Computed values

When Ag8O3F (space group P-3m1) is calculated with SevenNet-l3i5 (machine-learned potential), the unit cell volume (12 atoms) is 180.1 Å³.
We ran MACE-MPA-0 (machine-learned potential) on chromium monogermanide (CrGe) (space group P2_13) and found that its unit cell volume (Z = 4) is 110.1 Å³.
When Nb2CIn MAX phase is calculated with DFT (PBEsol), the unit cell volume (Z = 2) is 123.9 Å³.
When wurtzite indium(III) antimonide is calculated with PBEsol+D3(BJ), the unit cell volume (Z = 2) is 132.8 Å³.
We ran r2SCAN meta-GGA on V7W2Ge (space group Cmmm) and found that its unit cell volume (20 atoms) is 277.8 Å³ and its volume per atom is 13.89 Å³.
We ran r2SCAN meta-GGA on Mg3Pt4Ga (space group R3) and found that its unit cell volume (hexagonal axes, Z = 3) is 377.0 Å³ and its volume per atom is 15.71 Å³.
When tungsten monoboride (WB) (space group Pnma) is calculated with DFT (PBE), the unit cell volume (8 atoms) is 84.24 Å³.
We ran HSE06 hybrid DFT on cotunnite hafnium dioxide and found that its unit cell volume is 118.7 Å³ and its number of atoms in the cell is 12.